First-principles data

Within r²SCAN + spin-orbit coupling, electrons in ErHCl [No. 166] (remark: The undoped crystal's own electrons and holes change the coefficient by 10 μV/K or more up to 10²¹ per cm³ at 300 K, up to 10²¹ at 600 K and up to 10²¹ at 900 K, and the second set's often at heavier doping and lower temperature too. Those values hang on the overlap, and on giving electrons and holes the same relaxation time. r2SCAN can close a real gap. In the DFT code and without spin-orbit coupling, HSE06 gives these bands no gap) is found to have a Seebeck coefficient (1e+18 cm⁻³ doping, 300 K) of -23 μV K⁻¹, a Seebeck coefficient (1e+19 cm⁻³ doping, 300 K) of -23 μV K⁻¹, a Seebeck coefficient (1e+20 cm⁻³ doping, 300 K) of -24 μV K⁻¹ and a Seebeck coefficient (1e+21 cm⁻³ doping, 300 K) of -22 μV K⁻¹.